DFT results

| compound | space group | measured | method | result |
|---|---|---|---|---|
| CsK2 | P63/mmc | - | r²SCAN | cohesive energy 0.80 eV/atom; density 1.26 g/cm³ |
| rhombohedral Sr2CuSi | R3m, rhombohedral | - | r2SCAN+rVV10 | cohesive energy 3.55 eV/atom; density 3.53 g/cm³ |
| monoclinic ThICl | P21/m, monoclinic | - | r2SCAN+rVV10 | cohesive energy 4.69 eV/atom; density 6.87 g/cm³ |
| Na2CePuSe4 | P2/m | - | r2SCAN+rVV10 | cohesive energy 4.50 eV/atom; density 5.76 g/cm³ |
| monoclinic Li2BiNpTe4 | P2/m, monoclinic | - | r2SCAN+rVV10 | cohesive energy 3.53 eV/atom; density 6.79 g/cm³; formation energy with spin-orbit coupling -0.880 eV/atom |
| monoclinic K2Pa2NpSe6 | C2/m, monoclinic | - | r2SCAN+rVV10 | cohesive energy 4.98 eV/atom; density 5.82 g/cm³; formation energy with spin-orbit coupling -1.631 eV/atom |
| monoclinic SrCa3 | C2/m, monoclinic | - | r²SCAN | cohesive energy 1.99 eV/atom; density 1.86 g/cm³ |
| tetragonal FeNi3Pd12 | P4/mmm, tetragonal | - | r²SCAN | cohesive energy 4.26 eV/atom; density 11.1 g/cm³ |
| orthorhombic S | C2221, orthorhombic | S (Fddd): cohesive energy = 66.1 kcal/mol (0 K) | AFQMC | cohesive energy 2.928 eV/atom |
| AcRhSbO6 | P-31c | - | r²SCAN | cohesive energy 5.18 eV/atom; density 7.01 g/cm³; formation energy with spin-orbit coupling -2.002 eV/atom |
| monoclinic Ba3SrAg2 | C2/m, monoclinic | - | r²SCAN | cohesive energy 2.45 eV/atom; density 4.31 g/cm³ |
| YIn3Np2Te6 | C2/m | - | r2SCAN+rVV10 | cohesive energy 4.09 eV/atom; density 6.74 g/cm³; formation energy with spin-orbit coupling -0.950 eV/atom |
| rhombohedral Li3NpCl8 | R-3m, rhombohedral | - | r2SCAN+rVV10 | cohesive energy 3.61 eV/atom; density 3.22 g/cm³ |
| rhombohedral Na2SeI6 | R-3, rhombohedral | - | r2SCAN+rVV10 | cohesive energy 2.14 eV/atom; density 4.53 g/cm³; formation energy with spin-orbit coupling -0.612 eV/atom |